Computed values

When GaCoFeCr (F-43m) is calculated with TASK, the net moment is 5.61 μB/formula unit. When rock-salt erbium monosulfide is calculated with revPBE (remark: not the ground state), the net moment is 2.39 μB/formula unit. We ran HSEsol on Mg3Zn8InTe12 (P1) and found that its net moment is 0.00 μB/formula unit. When MnZnGeO4 (Pnma) is calculated with r²SCAN+U, the net moment is 0.00 μB/formula unit.